3C-silicon carbide (SiC) (F-43m, No. 216) by GGA-PBEsol -> mean linear thermal expansion coefficient at 300 K 2.320 10⁻⁶/K, mean Grüneisen parameter at 300 K 0.705, heat capacity at constant pressure at 300 K 27.30 J/(mol K), entropy at 298.15 K 17.150 J/(mol K); vs experiment: linear thermal expansion coefficient 4.2 10⁻⁶/K (3C), heat capacity 27.6 J/(mol K) (β, 298 K, whisker), standard entropy 16.6 J/(mol K) (cubic, 298 K); SiC (phase not stated): Grüneisen parameter 0.76 (300 K)
MgBe3Se4 (P-43m, No. 215) by r²SCAN -> mean linear thermal expansion coefficient at 300 K 7.280 10⁻⁶/K, mean Grüneisen parameter at 300 K 0.866, heat capacity at constant pressure at 300 K 168.72 J/(mol K), entropy at 298.15 K 195.92 J/(mol K)
Ba2Ge (Fm-3m, No. 225) by GGA-PBEsol -> mean linear thermal expansion coefficient at 300 K 17.21 10⁻⁶/K, mean Grüneisen parameter at 300 K 1.169, heat capacity at constant pressure at 300 K 75.24 J/(mol K), entropy at 298.15 K 155.73 J/(mol K)
A15 Mo3Ge (Pm-3n, No. 223) by GGA-PBEsol -> mean linear thermal expansion coefficient at 300 K 6.328 10⁻⁶/K, mean Grüneisen parameter at 300 K 1.873, heat capacity at constant pressure at 300 K 94.48 J/(mol K), entropy at 298.15 K 113.72 J/(mol K)